crystal	symmetry	method	result
B2Ni3Sc	No. 74	r²SCAN	V_zz at the Sc nucleus 2.33 ×10²¹ V/m²; asymmetry parameter η of the Sc EFG tensor 0.33; size of the Sc NMR quadrupolar coupling C_Q 12.4 MHz; Sc NQR frequency ν_NQR (highest line) 2.63 MHz; V_zz at the B nucleus 0.69 ×10²¹ V/m²; asymmetry parameter η of the B EFG tensor 0.90
ferrous tungstate	No. 65	r2SCAN+U	V_zz at the Fe nucleus -3.83 ×10²¹ V/m²; asymmetry parameter η of the Fe EFG tensor 0.96; V_zz at the W nucleus 14.1 ×10²¹ V/m²; asymmetry parameter η of the W EFG tensor 0.21
CuDySi	No. 194	r²SCAN	V_zz at the Cu nucleus 7.48 ×10²¹ V/m²; asymmetry parameter η of the Cu EFG tensor 0.00; size of the Cu NMR quadrupolar coupling C_Q 39.8 MHz; Cu NQR frequency ν_NQR (highest line) 19.9 MHz; V_zz at the Si nucleus 0.31 ×10²¹ V/m²; asymmetry parameter η of the Si EFG tensor 0.00
CaPd2Ti	No. 123	r²SCAN	V_zz at the Ca nucleus -3.98 ×10²¹ V/m²; asymmetry parameter η of the Ca EFG tensor 0.00; size of the Ca NMR quadrupolar coupling C_Q 3.92 MHz; Ca NQR frequency ν_NQR (highest line) 0.841 MHz; V_zz at the Ti nucleus 1.82 ×10²¹ V/m²; asymmetry parameter η of the Ti EFG tensor 0.00
platinum monoboride	No. 164	r²SCAN	V_zz at the B nucleus -0.58 ×10²¹ V/m²; asymmetry parameter η of the B EFG tensor 0.00; size of the B NMR quadrupolar coupling C_Q 0.565 MHz; B NQR frequency ν_NQR (highest line) 0.283 MHz
AgIn2La	No. 63	r²SCAN	V_zz at the In nucleus 4.30 ×10²¹ V/m²; asymmetry parameter η of the In EFG tensor 0.34; size of the In NMR quadrupolar coupling C_Q 80.2 MHz; In NQR frequency ν_NQR (highest line) 13.2 MHz
BiF5Rb2	No. 62	r²SCAN	V_zz at the Rb nucleus -2.24 ×10²¹ V/m²; asymmetry parameter η of the Rb EFG tensor 0.96; size of the Rb NMR quadrupolar coupling C_Q 7.22 MHz; Rb NQR frequency ν_NQR (highest line) 4.13 MHz; V_zz at the Bi nucleus -17.0 ×10²¹ V/m²; asymmetry parameter η of the Bi EFG tensor 0.47
MnO6Sn2	No. 136	r2SCAN+U	V_zz at the Mn nucleus 0.91 ×10²¹ V/m²; asymmetry parameter η of the Mn EFG tensor 0.64; size of the Mn NMR quadrupolar coupling C_Q 7.28 MHz; Mn NQR frequency ν_NQR (highest line) 2.04 MHz; V_zz at the Sn nucleus 5.04 ×10²¹ V/m²; asymmetry parameter η of the Sn EFG tensor 0.84
La3LiS7Si	No. 173	r²SCAN	V_zz at the Li nucleus 0.005 ×10²¹ V/m²; asymmetry parameter η of the Li EFG tensor 0.00; size of the Li NMR quadrupolar coupling C_Q 0.0050 MHz; Li NQR frequency ν_NQR (highest line) 0.0025 MHz; V_zz at the La nucleus -8.78 ×10²¹ V/m²; asymmetry parameter η of the La EFG tensor 0.97
Hg2SnGeAs4	I-4	r2SCAN+rVV10	V_zz at the As nucleus -11.4 ×10²¹ V/m²; asymmetry parameter η of the As EFG tensor 0.80; size of the As NMR quadrupolar coupling C_Q 85.6 MHz; As NQR frequency ν_NQR (highest line) 47.2 MHz
Sc3AgN	Imma	r²SCAN	V_zz at the Ag nucleus -4.91 ×10²¹ V/m²; asymmetry parameter η of the Ag EFG tensor 0.04; V_zz at the N nucleus -0.17 ×10²¹ V/m²; asymmetry parameter η of the N EFG tensor 0.93; size of the N NMR quadrupolar coupling C_Q 0.085 MHz; N NQR frequency ν_NQR (highest line) 0.084 MHz
AlCu4Ge3Y2	No. 115	r²SCAN	V_zz at the Y nucleus 4.04 ×10²¹ V/m²; asymmetry parameter η of the Y EFG tensor 0.71; V_zz at the Al nucleus -2.69 ×10²¹ V/m²; asymmetry parameter η of the Al EFG tensor 0.00; size of the Al NMR quadrupolar coupling C_Q 9.55 MHz; Al NQR frequency ν_NQR (highest line) 2.86 MHz
Ac2FeMnO6	No. 65	r2SCAN+U	V_zz at the Mn nucleus 5.37 ×10²¹ V/m²; asymmetry parameter η of the Mn EFG tensor 0.90; size of the Mn NMR quadrupolar coupling C_Q 42.9 MHz; Mn NQR frequency ν_NQR (highest line) 11.5 MHz; V_zz at the Fe nucleus 4.49 ×10²¹ V/m²; asymmetry parameter η of the Fe EFG tensor 0.54
BaCuLaSe2Te	No. 63	r2SCAN+rVV10	V_zz at the Te nucleus -13.9 ×10²¹ V/m²; asymmetry parameter η of the Te EFG tensor 0.65; V_zz at the Se nucleus 11.2 ×10²¹ V/m²; asymmetry parameter η of the Se EFG tensor 0.04
Br3RuY3	No. 11	r2SCAN+rVV10	V_zz at the Ru nucleus -16.1 ×10²¹ V/m²; asymmetry parameter η of the Ru EFG tensor 0.20; size of the Ru NMR quadrupolar coupling C_Q 179 MHz; Ru NQR frequency ν_NQR (highest line) 53.3 MHz
AlGeMg2Rh4	No. 123	r²SCAN	V_zz at the Rh nucleus 1.05 ×10²¹ V/m²; asymmetry parameter η of the Rh EFG tensor 0.90; V_zz at the Al nucleus -0.10 ×10²¹ V/m²; asymmetry parameter η of the Al EFG tensor 0.00; size of the Al NMR quadrupolar coupling C_Q 0.357 MHz; Al NQR frequency ν_NQR (highest line) 0.107 MHz
cadmium telluromolybdate	No. 113	r2SCAN+rVV10	V_zz at the Te nucleus -50.7 ×10²¹ V/m²; asymmetry parameter η of the Te EFG tensor 0.67
CrFeIr2	Pmmm	r²SCAN	V_zz at the Cr nucleus -1.41 ×10²¹ V/m²; asymmetry parameter η of the Cr EFG tensor 0.94; size of the Cr NMR quadrupolar coupling C_Q 5.10 MHz; Cr NQR frequency ν_NQR (highest line) 2.90 MHz; V_zz at the Fe nucleus -2.00 ×10²¹ V/m²
Sr3Ta2O2N4	I4/mmm	r²SCAN	V_zz at the Ta nucleus 54.6 ×10²¹ V/m²; asymmetry parameter η of the Ta EFG tensor 0.00; size of the Ta NMR quadrupolar coupling C_Q 4188 MHz; Ta NQR frequency ν_NQR (highest line) 898 MHz; V_zz at the O nucleus 0.45 ×10²¹ V/m²; asymmetry parameter η of the O EFG tensor 0.00
Sr2Mg6IrPt	Fm-3m	r²SCAN	V_zz at the Pt nucleus 0.00 ×10²¹ V/m²
Mg4Ir7Sb6	Im-3m	r²SCAN	V_zz at the Mg nucleus 3.09 ×10²¹ V/m²; asymmetry parameter η of the Mg EFG tensor 0.00; size of the Mg NMR quadrupolar coupling C_Q 14.9 MHz; Mg NQR frequency ν_NQR (highest line) 4.46 MHz; V_zz at the Sb nucleus -2.61 ×10²¹ V/m²; asymmetry parameter η of the Sb EFG tensor 0.00
AgCaS3Sc	No. 11	r²SCAN	V_zz at the Ag nucleus 9.05 ×10²¹ V/m²; asymmetry parameter η of the Ag EFG tensor 0.45; V_zz at the Ca nucleus 0.87 ×10²¹ V/m²; asymmetry parameter η of the Ca EFG tensor 0.74; size of the Ca NMR quadrupolar coupling C_Q 0.863 MHz; Ca NQR frequency ν_NQR (highest line) 0.174 MHz
PdSc3Si3	No. 12	r²SCAN	V_zz at the Pd nucleus 4.78 ×10²¹ V/m²; asymmetry parameter η of the Pd EFG tensor 0.46; size of the Pd NMR quadrupolar coupling C_Q 76.3 MHz; Pd NQR frequency ν_NQR (highest line) 22.0 MHz
HfMg2Zn9	No. 166	r²SCAN	V_zz at the Mg nucleus -0.12 ×10²¹ V/m²; asymmetry parameter η of the Mg EFG tensor 0.00; size of the Mg NMR quadrupolar coupling C_Q 0.588 MHz; Mg NQR frequency ν_NQR (highest line) 0.176 MHz; V_zz at the Hf nucleus 8.59 ×10²¹ V/m²; asymmetry parameter η of the Hf EFG tensor 0.00
As2Br6Cl3Cs3	No. 164	r2SCAN+rVV10	V_zz at the As nucleus -3.41 ×10²¹ V/m²; asymmetry parameter η of the As EFG tensor 0.00; size of the As NMR quadrupolar coupling C_Q 25.7 MHz; As NQR frequency ν_NQR (highest line) 12.8 MHz; V_zz at the Br nucleus 41.7 ×10²¹ V/m²; asymmetry parameter η of the Br EFG tensor 0.01
FrP3Zn4	No. 123	r²SCAN	V_zz at the Fr nucleus -13.3 ×10²¹ V/m²; asymmetry parameter η of the Fr EFG tensor 0.00; V_zz at the Zn nucleus -5.71 ×10²¹ V/m²; asymmetry parameter η of the Zn EFG tensor 0.49; size of the Zn NMR quadrupolar coupling C_Q 16.9 MHz; Zn NQR frequency ν_NQR (highest line) 4.85 MHz
MgMn4Zr	No. 216	r²SCAN	V_zz at the Mg nucleus -0.05 ×10²¹ V/m²; asymmetry parameter η of the Mg EFG tensor 0.00; size of the Mg NMR quadrupolar coupling C_Q 0.223 MHz; Mg NQR frequency ν_NQR (highest line) 0.067 MHz; V_zz at the Zr nucleus -2.74 ×10²¹ V/m²; asymmetry parameter η of the Zr EFG tensor 0.00
Ag4I2BrCl	I-42m	r2SCAN+rVV10	V_zz at the Ag nucleus 7.33 ×10²¹ V/m²; asymmetry parameter η of the Ag EFG tensor 0.14; V_zz at the I nucleus -11.8 ×10²¹ V/m²; asymmetry parameter η of the I EFG tensor 0.00; size of the I NMR quadrupolar coupling C_Q 196 MHz; I NQR frequency ν_NQR (highest line) 58.7 MHz
CeMgPa2O8	I-4m2	r²SCAN	V_zz at the O nucleus -0.59 ×10²¹ V/m²; asymmetry parameter η of the O EFG tensor 0.54; size of the O NMR quadrupolar coupling C_Q 0.365 MHz; O NQR frequency ν_NQR (highest line) 0.104 MHz
W2Zn9Ga3	P-3m1	r²SCAN	V_zz at the W nucleus -0.33 ×10²¹ V/m²; asymmetry parameter η of the W EFG tensor 0.00; V_zz at the Ga nucleus -16.5 ×10²¹ V/m²; asymmetry parameter η of the Ga EFG tensor 0.23; size of the Ga NMR quadrupolar coupling C_Q 68.3 MHz; Ga NQR frequency ν_NQR (highest line) 34.4 MHz
Sc4OsCu2Ga	R-3m	r²SCAN	V_zz at the Cu nucleus -0.87 ×10²¹ V/m²; asymmetry parameter η of the Cu EFG tensor 0.00; size of the Cu NMR quadrupolar coupling C_Q 4.61 MHz; Cu NQR frequency ν_NQR (highest line) 2.30 MHz; V_zz at the Ga nucleus -1.19 ×10²¹ V/m²; asymmetry parameter η of the Ga EFG tensor 0.00
Rh5Sc2Si2Sn	No. 127	r²SCAN	V_zz at the Sc nucleus 2.38 ×10²¹ V/m²; asymmetry parameter η of the Sc EFG tensor 0.22; size of the Sc NMR quadrupolar coupling C_Q 12.7 MHz; Sc NQR frequency ν_NQR (highest line) 2.70 MHz; V_zz at the Sn nucleus 2.14 ×10²¹ V/m²; asymmetry parameter η of the Sn EFG tensor 0.00